According to r2SCAN+rVV10 with HSE06 band edges, Pnnm PtO2(010) on Pnma GdAlO3(001) (remark: 4f levels left out) has a valence offset (film less substrate) of 1.70 eV and a conduction offset (film less substrate) of -3.03 eV.